Calculated properties

TiIrCoAl (space group F-43m), at 4 GPa
functional: MS-PBEl
net moment: 0.25 μB/atom